DFT results

formula  space group  case  functional  result
KPuSnTe$_{3}$ (potassium plutonium tin telluride)  #11  -  r2SCAN+rVV10  site moments (Pu) 4.96 μB
YPSe$_{3}$S  #2  F incorporated on the Se sublattice (F$_{\mathrm{Se}}$), 2i Wyckoff site with reduced coordinates (0.08, 0.04, 0.73)  r2SCAN+rVV10 with HSE06 band edges  unpaired electrons (charge +1) 0.00; unpaired electrons (charge 0) 1; unpaired electrons (charge -1) 0.00
rhombohedral barium metatitanate  #160  Ru incorporated on the Ti sublattice (Ru$_{\mathrm{Ti}}$)  HSE  transition level above valence band (0/-1) 2.37 eV; transition level below conduction band (0/-1) 1.83 eV; transition level above valence band (-1/-2) 2.76 eV; transition level below conduction band (-1/-2) 1.44 eV
CaZrP2O8  P-3m1  -  HSE06+BSE  binding energy of the lowest direct exciton 0.755 eV; refractive index at 589 nm with excitons 1.836